Fe<sub>2</sub>SiZr (Fm-3m), (110) facet, spin-paired calculation
functional: DFT (r2SCAN)
surface energy σ: 2.4 J/m2

C<sub>9</sub>H<sub>11</sub>ClN<sub>2</sub>O (P-1)
functional: r2SCAN+rVV10
single-crystal elastic constant C44: 8.7 GPa
single-crystal elastic constant C55: 2.2 GPa
single-crystal elastic constant C66: 2.7 GPa
single-crystal elastic constant C14: -0.3 GPa
single-crystal elastic constant C15: 1.0 GPa
single-crystal elastic constant C16: 0.2 GPa

AlHf<sub>4</sub>Sn (I422)
functional: DFT (r2SCAN)
per-atom electron population of the occupied Hf(5d) states: 3.0
E<sub>F</sub>-referenced center of mass of the occupied Hf 5d partial DOS: -1.29 eV
per-atom electron population of the occupied Al(3p) states: 2.5
E<sub>F</sub>-referenced center of mass of the occupied Al 3p partial DOS: -2.45 eV
per-atom electron population of the occupied Sn(5s) states: 1.2
E<sub>F</sub>-referenced center of mass of the occupied Sn 5s partial DOS: -8.28 eV

In<sub>5</sub>La<sub>3</sub>O<sub>12</sub> (Ia-3d)
functional: DFT (r2SCAN)
one-dimensional rms displacement of La atoms at 298 K: 0.073 Å
one-dimensional rms displacement of In atoms at 298 K: 0.073 Å
one-dimensional rms displacement of O atoms at 298 K: 0.086 Å